DFT (r2SCAN) predicts that YSbSe3 in Pnma has a B0 of 31 GPa. DFT (r2SCAN) predicts that ScPd7 in Fm-3m has a B0 of 173 GPa. PET-OMat-S (machine-learned potential) predicts that MoSn2 in Fddd has a B0 of 116 GPa. DFT (r2SCAN) gives Mn3Ge5 in P-4n2 a B0 of 69 GPa. r2SCAN+rVV10 predicts that CuBr2 in C2/m has a B0 of 20 GPa. rVV10 predicts that TlSnSe3 in P-31m has a B0 of 28 GPa. DFT (r2SCAN) predicts that Sr3Au2Sn2Pb2 in Cm has a B0 of 45 GPa. r2SCAN+U predicts that Fe2OF4 in P21/c has a B0 of 83 GPa. DFT (r2SCAN) gives TlMgF3 fluoroperovskite a B0 of 80 GPa. DFT (r2SCAN) predicts that CoNi3P2 in Ibam has a B0 of 204 GPa. rigid-ion Morse (force field) gives Sr4SiGeO8 in Pc a B0 of 71 GPa. PET-MAD-S 1.6 (machine-learned potential) predicts that Hf2ZrTaN4 in Pmm2 has a B0 of 231 GPa. DFT (r2SCAN) gives Cu2ZnAl in P4/mmm a B0 of 138 GPa. MACE-MPA-0 (machine-learned potential) gives YTaN2 in P3m1 (P3m1 order with 38% unlike pairs) a B0 of 256 GPa. DFT (r2SCAN) predicts that Ca2MgPt4Al3 in P-4m2 has a B0 of 108 GPa. DFT (r2SCAN) gives Pd4Pt2Zn in C2/m a B0 of 201 GPa. DFT (r2SCAN) predicts that Sc2Fe in P-1 has a B0 of 68 GPa. DFT (PBEsol) predicts that Ni3In2Se2 in R-3m has a B0 of 88 GPa. DFT (r2SCAN) gives Ba2ScO3Cl in P4/nmm a B0 of 72 GPa. SevenNet-l3i5 (machine-learned potential) predicts that Mn3Si2 in R-3m has a B0 of 173 GPa. DFT (r2SCAN) predicts that BeZnP4 in P21/c has a B0 of 86 GPa. r2SCAN+U gives NiAlW2O8 in P1 a B0 of 205 GPa. DFT (r2SCAN) predicts that TaAl5 in P6322 has a B0 of 122 GPa. r2SCAN+U predicts that K2MnV4O12 in P21/c has a B0 of 32 GPa.